Calculated properties

When NbS (P-6m2) (+1% biaxial strain in the (10-10) plane) is calculated with PBEsol+DMFT, the Sommerfeld parameter γ is 3.748 mJ/(mol K²).
When orthorhombic W2Ru3Al3 (Amm2, #38) is calculated with PBEsol+DMFT, the Sommerfeld parameter γ is 9.904 mJ/(mol K²).
When TiPtSi (Pnma) is calculated with PET-OMAD-S (machine-learned potential), the lowest Γ-point phonon frequency excluding acoustic modes (imaginary reported as negative) is 78.79 cm-1, the coefficient of linear expansion at 300 K averaged over the three principal axes is 8.731 ppm/°C, the Grüneisen constant γ at 300 K is 1.933, the molar heat capacity at constant pressure and 300 K is 67.53 J/(mol K) and the entropy at 298.15 K is 82.29 J/(mol K).
We ran PBEsol+DMFT on rhombohedral NaRhBr6 (R-3, #148) and found that its Sommerfeld parameter γ is 17.536 mJ/(mol K²).
When hexagonal Zr2Ge (P-62m, #189) is calculated with DFT-r2SCAN, the E_hull is 28 meV atom⁻¹, the cohesive energy per atom is 5.87 eV/atom, the N(E_F) is 0.52 per eV per atom, the unrenormalised electronic heat capacity coefficient is 3.69 mJ/(mol K²) and the theoretical density is 6.94 g/cc.
We ran DFT-r2SCAN on orthorhombic CoIn2Sn (Cmcm, #63) and found that its E_hull is 93 meV atom⁻¹, its cohesive energy per atom is 3.11 eV/atom, its N(E_F) is 0.36 per eV per atom, its unrenormalised electronic heat capacity coefficient is 3.40 mJ/(mol K²), its theoretical density is 7.72 g/cc and its formation energy per atom including spin-orbit coupling is 0.084 eV/atom.
When orthorhombic CeScSi3 (Cmcm, #63) is calculated with DFT-r2SCAN, the E_hull is 23 meV atom⁻¹, the cohesive energy per atom is 5.13 eV/atom, the N(E_F) is 0.67 per eV per atom, the unrenormalised electronic heat capacity coefficient is 7.90 mJ/(mol K²) and the theoretical density is 4.63 g/cc.
We ran PBEsol+DMFT on Cr3Al (Fm-3m) (on the lattice of Co3Al) and found that its Sommerfeld parameter γ is 14.480 mJ/(mol K²).
We ran r2SCAN+rVV10 on amorphous In10Ge5S85 (remark: a learned potential made the glass) and found that its phonon entropy S_ph (T = 300 K) is 3.96 k_B per atom and its zero-point energy (ZPE) is 40.9 meV atom⁻¹.
We ran r2SCAN+U on Ni2GaO4 (Fd-3m) and found that its heat capacity C_v at 50 K is 12.6 J/(mol K), its heat capacity C_v at 100 K is 49.7 J/(mol K), its heat capacity C_v at 200 K is 107.8 J/(mol K), its heat capacity C_v at 298 K is 136.5 J/(mol K), its heat capacity C_v at 600 K is 163.1 J/(mol K) and its heat capacity C_v at 1000 K is 170.1 J/(mol K).
We ran PBEsol+DMFT on D019 Ti3In (P63/mmc, #194) and found that its Sommerfeld parameter γ is 11.952 mJ/(mol K²).
When tetragonal CaCoNiGe2 (I-4m2, #119) is calculated with PBEsol+DMFT, the Sommerfeld parameter γ is 14.695 mJ/(mol K²).
When tetragonal ZnGa3Sb4 (I-42m, #121) is calculated with r2SCAN+rVV10, the E_hull is 32 meV atom⁻¹, the cohesive energy per atom is 2.88 eV/atom, the N(E_F) is 0.29 per eV per atom, the unrenormalised electronic heat capacity coefficient is 5.52 mJ/(mol K²), the theoretical density is 5.63 g/cc and the formation energy per atom including spin-orbit coupling is -0.141 eV/atom.
We ran DFT-r2SCAN on Ti2NbRh3 (P4/mmm) and found that its E_hull is 32 meV atom⁻¹, its cohesive energy per atom is 6.05 eV/atom, its N(E_F) is 1.03 per eV per atom, its unrenormalised electronic heat capacity coefficient is 14.58 mJ/(mol K²) and its theoretical density is 9.16 g/cc.
We ran r2SCAN+rVV10 on orthorhombic AgCuScSe3 (Cmcm, #63) and found that its E_hull is 97 meV atom⁻¹, its cohesive energy per atom is 4.09 eV/atom, its N(E_F) is 0.54 per eV per atom, its unrenormalised electronic heat capacity coefficient is 7.62 mJ/(mol K²) and its theoretical density is 6.19 g/cc.
We ran DFT-r2SCAN on rhombohedral Na3CrV3Se8 (R-3m, #166) and found that its E_hull is 24 meV atom⁻¹, its cohesive energy per atom is 3.79 eV/atom, its N(E_F) is 0.48 per eV per atom, its unrenormalised electronic heat capacity coefficient is 17.1 mJ/(mol K²) and its theoretical density is 4.60 g/cc.
When a-C58H28Si14 (1.901 g/cm3) is calculated with r2SCAN+rVV10 (remark: a learned potential made the glass), the phonon entropy S_ph (T = 300 K) is 0.925 k_B per atom and the zero-point energy (ZPE) is 182 meV atom⁻¹.
We ran DFT-r2SCAN on YCo12 (I4/mmm) and found that its E_hull is 14 meV atom⁻¹, its cohesive energy per atom is 4.72 eV/atom, its N(E_F) is 0.79 per eV per atom, its unrenormalised electronic heat capacity coefficient is 24.1 mJ/(mol K²) and its theoretical density is 8.42 g/cc.
We ran DFT-r2SCAN on Ti3Rh4Au (R-3m) and found that its E_hull is 21 meV atom⁻¹, its cohesive energy per atom is 5.66 eV/atom, its N(E_F) is 0.61 per eV per atom, its unrenormalised electronic heat capacity coefficient is 11.44 mJ/(mol K²), its theoretical density is 10.51 g/cc and its formation energy per atom including spin-orbit coupling is -0.757 eV/atom.
When BeZn8As6 (Cmm2) (temperature: 300) is calculated with PET-MAD, anharmonic (SCPH), at 300 K, on a structure that the potential relaxed and DFT didn't, the mean atomic volume at 300 K by SCPH with a machine-learned force field (MLFF) is 19.23 Å^3/atom and the SCPH vibrational entropy S_vib at 300 K (MLIP) is 546 J/(mol K).
When rhombohedral Sc4RhPt2Ag (R-3m, #166) is calculated with DFT-r2SCAN, the E_hull is 11 meV atom⁻¹, the cohesive energy per atom is 5.48 eV/atom, the N(E_F) is 0.49 per eV per atom, the unrenormalised electronic heat capacity coefficient is 9.20 mJ/(mol K²), the theoretical density is 9.07 g/cc and the formation energy per atom including spin-orbit coupling is -1.000 eV/atom.
When Hf2Co3Pt3 (Pmmm) is calculated with DFT-r2SCAN, the E_hull is 60 meV atom⁻¹, the cohesive energy per atom is 6.18 eV/atom, the N(E_F) is 0.29 per eV per atom, the unrenormalised electronic heat capacity coefficient is 5.52 mJ/(mol K²), the theoretical density is 16.02 g/cc and the formation energy per atom including spin-orbit coupling is -0.684 eV/atom.
We ran DFT-r2SCAN on tetragonal Y2CdGe2 (P4/mbm, #127) and found that its E_hull is 0.0 meV atom⁻¹, its cohesive energy per atom is 4.23 eV/atom, its N(E_F) is 0.29 per eV per atom, its unrenormalised electronic heat capacity coefficient is 3.40 mJ/(mol K²) and its theoretical density is 6.47 g/cc.
We ran r2SCAN+rVV10, harmonic on orthorhombic Rb2SnTe4 (Pnma, #62) (element: Rb) and found that its upper-to-lower edge frequency ratio of the lowest phonon band gap (r2SCAN, 1 if no gap) is 1.25, its r2SCAN zero-point vibrational energy is 15.3 meV atom⁻¹, its vib. entropy (298 K, r2SCAN) is 366.8 J/(mol K), its average vibrational frequency of Rb (r2SCAN) is 61 cm-1, its r²SCAN average force constant of rubidium is 21 N/m and its single-axis r.m.s. atomic displacement √⟨u²⟩ of Rb at T = 0 K (r2SCAN meta-GGA) is 0.0615 angstrom.